Calculated properties

Compound & Symmetry & System & measured & Functional & Constant-volume heat capacity C$_V$ at 298 K (MLIP, harmonic approximation) [J/(mol K)] \\
\hline
Zr$_2$Zn & No. 139 & - & - & a learned potential, harmonic, at constant volume, on a structure that the potential relaxed and DFT didn't & 71.7 \\
BaLaBiSeS$_3$ & No. 62 & - & - & a learned potential, harmonic, at constant volume, on a structure that the potential relaxed and DFT didn't & 165.9 \\
rock-salt YSe & - & - & - & a learned potential, harmonic, at constant volume, on a structure that the potential relaxed and DFT didn't & 47.6 \\
SrCdSbH & No. 164 & element: Sr & - & PET-OMAD, harmonic, at constant volume, on a structure that the potential relaxed and DFT didn't & 82.8 \\
KCuCdS$_2$ & No. 119 & element: Cu & - & a learned potential, harmonic, at constant volume, on a structure that the potential relaxed and DFT didn't & 118.5 \\
TeO3 & R-3c & element: Te & - & a learned potential, harmonic, at constant volume, on a structure that the potential relaxed and DFT didn't & 68.8 \\
K$_2$Al$_2$As$_2$O$_7$ & No. 164 & - & - & a learned potential, harmonic, at constant volume, on a structure that the potential relaxed and DFT didn't & 238 \\
TlCuS & P4/nmm & element: Cu & - & a learned potential, harmonic, at constant volume, on a structure that the potential relaxed and DFT didn't & 72.0 \\
Cs$_2$FeF$_5$ & No. 123 & - & - & a learned potential, harmonic, at constant volume, on a structure that the potential relaxed and DFT didn't & 176.8 \\
PbMgGe$_2$O$_6$ & No. 148 & - & - & a learned potential, harmonic, at constant volume, on a structure that the potential relaxed and DFT didn't & 179 \\
ZnAl$_2$GeN$_4$ & No. 31 & element: Ge & - & a learned potential, harmonic, at constant volume, on a structure that the potential relaxed and DFT didn't & 128.0 \\
Ca$_2$PbMoO$_6$ & No. 146 & - & - & a learned potential, harmonic, at constant volume, on a structure that the potential relaxed and DFT didn't & 198 \\
OsBeGe & No. 107 & element: Ge & - & a learned potential, harmonic, at constant volume, on a structure that the potential relaxed and DFT didn't & 63.9 \\
K$_2$Li$_3$InTe$_4$ & No. 134 & element: K & - & a learned potential, harmonic, at constant volume, on a structure that the potential relaxed and DFT didn't & 234 \\
Rh$_3$H$_8$ & No. 221 & - & - & a learned potential, harmonic, at constant volume, on a structure that the potential relaxed and DFT didn't & 112 \\
CaAl$_2$O$_4$ & No. 173 & - & CaAl2O4 (P21/c): heat capacity = 118 J/(mol K) (powder, 298 K, adiabatic calorimetry) & a learned potential, harmonic, at constant volume, on a structure that the potential relaxed and DFT didn't & 118.3 \\
Ge3SeS5 & Cc & - & - & a learned potential, harmonic, at constant volume, on a structure that the potential relaxed and DFT didn't & 197.1 \\
KLiWO$_4$ & No. 9 & element: O & - & a learned potential, harmonic, at constant volume, on a structure that the potential relaxed and DFT didn't & 132.3 \\
Ba$_3$GeO & No. 167 & element: Ba & - & PET-OMAD, harmonic, at constant volume, on a structure that the potential relaxed and DFT didn't & 120.5 \\
Ca4Si9O19F6 & P2 & - & - & a learned potential, harmonic, at constant volume, on a structure that the potential relaxed and DFT didn't & 627 \\
ReOs$_2$Sn$_3$As$_4$ & No. 139 & element: Sn & - & a learned potential, harmonic, at constant volume, on a structure that the potential relaxed and DFT didn't & 235 \\
Ba$_4$Sb$_2$O & No. 107 & - & - & a learned potential, harmonic, at constant volume, on a structure that the potential relaxed and DFT didn't & 169.4 \\
HfPdAu$_2$ & No. 59 & element: Au & - & a learned potential, harmonic, at constant volume, on a structure that the potential relaxed and DFT didn't & 96.8 \\
LiZrRuSn & F-43m & - & - & a learned potential, harmonic, at constant volume, on a structure that the potential relaxed and DFT didn't & 90.4 \\